crystal  symmetry  theory  net magnetization [μB per atom]
tetragonal Y2Ni4ZnGa3  P-4m2  r2SCAN  0.00